Formula  Space group  Theory  Result
BaMg₂Bi₂  Fddd, #70  r2SCAN+rVV10  Mg quadrupolar coupling magnitude 1.49 MHz; highest Mg NQR frequency 0.447 MHz; EFG V_zz (Bi) -8.00 ×10²¹ V/m²; bismuth electric field gradient (EFG) asymmetry parameter 0.19; Bi quadrupolar coupling magnitude 81.7 MHz; highest Bi NQR frequency 13.6 MHz
Y₆NiPd  Pmc2₁, #26  r2SCAN  Pd quadrupolar coupling magnitude 235 MHz; highest Pd NQR frequency 68.7 MHz
ScZr₂N₃  Immm, #71  r2SCAN  Zr quadrupolar coupling magnitude 2.29 MHz; highest Zr NQR frequency 0.660 MHz
AgSn₂Bi  R-3m, #166  r2SCAN+rVV10  Bi quadrupolar coupling magnitude 170 MHz; highest Bi NQR frequency 28.3 MHz
MgZrIrPt  I-4m2, #119  r2SCAN  Zr quadrupolar coupling magnitude 8.52 MHz; highest Zr NQR frequency 2.56 MHz
MgGe₂  R-3m, #166  r2SCAN  Ge quadrupolar coupling magnitude 16.6 MHz; highest Ge NQR frequency 2.77 MHz
Ca₂MgPt₄Sn₃  P-4m2, #115  r2SCAN  Mg quadrupolar coupling magnitude 1.73 MHz; highest Mg NQR frequency 0.520 MHz
CaTiSe₃  P6₃/mmc, #194  r2SCAN+rVV10  Ti quadrupolar coupling magnitude 17.7 MHz; highest Ti NQR frequency 3.79 MHz; EFG V_zz (Se) -2.08 ×10²¹ V/m²; selenium electric field gradient (EFG) asymmetry parameter 0.03